compound & space group & case & theory & strain along the (0001) plane normal [%] \\
\hline
Ga₃Se₂S & P3m1 & +1.5% biaxial strain parallel to (0001) & HSE06+D3 & -0.993 \\
NbMoSeTe3 & P3m1 & +3% biaxial strain in the (0001) plane & r²SCAN+rVV10 & -1.570 \\